With r²SCAN, we obtain for scandium mercury boride (Sc11Hg4B20) (space group P-6m2) a volume of the conventional unit cell of 419.0 Å³, a number of atoms in the cell of 35 and a volume per atom of 11.97 Å³. Calculations on hafnium zirconium selenide (Hf2ZrSe6) (space group P-3m1) with PBE+D3(BJ) yield a volume of the conventional unit cell of 218.4 Å³ and a number of formula units Z of 1. With PET-OMAD-S (machine-learned potential), we obtain for sodium beryllium arsenide (NaBeAs) (space group P-6m2) a volume of the conventional unit cell (Z = 1) of 56.57 Å³. With r²SCAN, we obtain for the Mg-La-Cu compound MgLaCu (space group P-62m) a volume of the conventional unit cell (Z = 3) of 214.7 Å³ and a volume per atom of 23.86 Å³. Calculations on magnesium rhodium platinum boride (MgRh2PtB) (space group P4/mmm) with AM05 yield a volume of the conventional unit cell (Z = 1) of 67.82 Å³. With rVV10, we obtain for hafnium vanadium selenide (HfVSe4) (space group P-3m1) a volume of the conventional unit cell (6 atoms) of 140.1 Å³. Calculations on magnesium manganese gold nitride (MgMn2AuN) (space group P4/mmm) with r²SCAN yield a volume of the conventional unit cell of 69.00 Å³ and a number of atoms in the cell of 5. Calculations on silica (space group P6522) with PBE yield a volume of the conventional unit cell (Z = 6) of 330.5 Å³. Calculations on the Fe-Pt-Pd-Ni compound Fe5PtPdNi (space group Immm) with EAM (force field) yield a volume of the conventional unit cell (32 atoms) of 389.7 Å³. With PBE, we obtain for GeTiCSn (space group Pmm2) a volume of the conventional unit cell (4 atoms) of 78.77 Å³. With r²SCAN, we obtain for the La-Pt-Al compound LaPt2Al3 (space group Cmcm) a volume of the conventional unit cell of 453.8 Å³ and a number of formula units Z of 4. With vdW-DF3-opt1, we obtain for lithium copper arsenide (Li2CuAs) (space group P63/mmc) a volume of the conventional unit cell of 116.8 Å³ and a number of formula units Z of 2. Calculations on InGaAl4N6 (space group Cm) with PBEsol yield a volume of the conventional unit cell (Z = 2) of 272.8 Å³. With r²SCAN, we obtain for Hf3Be2Ge2 (space group Immm) a volume of the conventional unit cell of 220.2 Å³ and a number of atoms in the cell of 14. With r²SCAN, we obtain for manganese nickel silicide (Mn3NiSi4) (space group R3) a volume of the conventional unit cell (hexagonal axes, Z = 3) of 274.8 Å³. Calculations on indium gallium nitride (InGaN2) (space group I-42d) with HSE06+D3 yield a volume of the conventional unit cell of 207.2 Å³, a number of formula units Z of 4 and a volume per atom of 12.95 Å³.